Simulation summary

[hybrid DFT (HSE06)] InGa4AlN6 (space group P3m1, no. 156): calculated direct band gap = 2.237 eV